Mn3O5(OH) (Pnma) | r²SCAN | volume of the conventional unit cell (40 atoms): 375.2 Å³
AuZn (R-3m, rhombohedral) | AM05 | volume of the conventional unit cell (hexagonal axes, 6 atoms): 92.87 Å³
LiPt2 (Fd-3m) | PBE | volume of the conventional unit cell (Z = 8): 410.6 Å³ | volume per atom: 17.11 Å³
LuTaO<sub>4</sub> (P-4m2, tetragonal) | RPBE | volume of the conventional unit cell (6 atoms): 68.77 Å³